First-principles data

PtZn3 (I4/mmm)
functional: vdW-DF-cx
conventional cell volume (8 atoms): 111.1 Å³

HgZn₂SbI₃ (Pm)
functional: r2SCAN+SOC
conventional cell volume (7 atoms): 265.5 Å³

AlTi₄N₃ MAX phase
functional: optPBE-vdW
conventional cell volume: 183.6 Å³
number of formula units Z: 2

Pb₄CoMn₃Y₂ (P4̄m2)
functional: r2SCAN
remark: not the ground state; doubtful: two programs disagree under PBEsol
conventional cell volume (Z = 1): 233.4 Å³

YbCs₂F₅ (C2/m)
functional: r2SCAN
conventional cell volume (Z = 4): 667.5 Å³

Ga₃In₄N₆Sb (R3m)
functional: r2SCAN
conventional cell volume (hexagonal axes): 685.2 Å³
number of formula units Z: 3

MgH₂CdO₂Cl₂ (P3m1)
functional: mBEEF
conventional cell volume: 117.4 Å³
number of formula units Z: 1

Nb4Fe4CoSb4 (P-43m)
functional: r2SCAN+rVV10
conventional cell volume (13 atoms): 213.5 Å³